Calculated properties

Within PBEsol+DMFT at 600 K with a fixed double counting, VCoIr [P6$_3$/mmc] is found to have a smaller of the magnetic-ion shares of the valence and conduction band edge states in DMFT, taken as 0 when no gap exists or a wide band sets it of 0.00 % and an electronic heat capacity coefficient by DMFT of 6.18 mJ/(mol K²).
Within PBEsol+DMFT at 600 K with a fixed double counting, Zr$_5$CuBi$_3$ [P6$_3$/mcm] is found to have a smaller of the magnetic-ion shares of the valence and conduction band edge states in DMFT, taken as 0 when no gap exists or a wide band sets it of 0.00 % and an electronic heat capacity coefficient by DMFT of 12.06 mJ/(mol K²).
Ti3SnC [Cmcm] was studied in PBEsol+DMFT at 600 K with a fixed double counting, where its smaller of the magnetic-ion shares of the valence and conduction band edge states in DMFT, taken as 0 when no gap exists or a wide band sets it equals 0.00 % and its electronic heat capacity coefficient by DMFT equals 8.15 mJ/(mol K²).
ScNi$_5$ [P6/mmm] was studied in PBEsol+DMFT at 600 K with a fixed double counting, where its smaller of the magnetic-ion shares of the valence and conduction band edge states in DMFT, taken as 0 when no gap exists or a wide band sets it equals 0.00 % and its electronic heat capacity coefficient by DMFT equals 35.4 mJ/(mol K²).
Ti$_{10}$Al$_3$Sb$_3$ [Fmm2] (double counting: fixed, bands: pbesol, kelvin: 600) was studied in PBEsol+DMFT at 600 K with a fixed double counting, where its smaller of the magnetic-ion shares of the valence and conduction band edge states in DMFT, taken as 0 when no gap exists or a wide band sets it equals 0.00 % and its electronic heat capacity coefficient by DMFT equals 34 mJ/(mol K²).
Within PBEsol+DMFT at 600 K with a fixed double counting, HfNb2C2 [R-3m] (double counting: fixed, bands: pbesol, kelvin: 600) is found to have a smaller of the magnetic-ion shares of the valence and conduction band edge states in DMFT, taken as 0 when no gap exists or a wide band sets it of 0.00 % and an electronic heat capacity coefficient by DMFT of 3.40 mJ/(mol K²).
Within PBEsol+DMFT at 600 K with a fixed double counting, Ti$_3$C$_2$ MXene [P6$_3$/mmc] is found to have a smaller of the magnetic-ion shares of the valence and conduction band edge states in DMFT, taken as 0 when no gap exists or a wide band sets it of 0.00 % and an electronic heat capacity coefficient by DMFT of 3.75 mJ/(mol K²).
Within r2SCAN+DMFT at 600 K with a fixed double counting, MnAlSi [I4mm] (double counting: fixed, bands: r2scan, kelvin: 600) is found to have a smaller of the magnetic-ion shares of the valence and conduction band edge states in DMFT, taken as 0 when no gap exists or a wide band sets it of 0.00 % and an electronic heat capacity coefficient by DMFT of 3.3 mJ/(mol K²).
CoTaTe$_2$ [P2$_1$/c] was studied in PBEsol+DMFT at 600 K with a fixed double counting, where its smaller of the magnetic-ion shares of the valence and conduction band edge states in DMFT, taken as 0 when no gap exists or a wide band sets it equals 0.00 % and its electronic heat capacity coefficient by DMFT equals 7.32 mJ/(mol K²).
Within r2SCAN+DMFT at 600 K with a fixed double counting, LaNiAs$_2$ [I-4m2] is found to have a smaller of the magnetic-ion shares of the valence and conduction band edge states in DMFT, taken as 0 when no gap exists or a wide band sets it of 0.00 % and an electronic heat capacity coefficient by DMFT of 4.04 mJ/(mol K²).
Within PBEsol+DMFT at 600 K with a fixed double counting, CoInSn [Pnma] is found to have a smaller of the magnetic-ion shares of the valence and conduction band edge states in DMFT, taken as 0 when no gap exists or a wide band sets it of 0.00 % and an electronic heat capacity coefficient by DMFT of 7.89 mJ/(mol K²).
Within PBEsol+DMFT at 600 K with a fixed double counting, NbCoB$_2$ [Pnma] is found to have a smaller of the magnetic-ion shares of the valence and conduction band edge states in DMFT, taken as 0 when no gap exists or a wide band sets it of 0.00 % and an electronic heat capacity coefficient by DMFT of 9.32 mJ/(mol K²).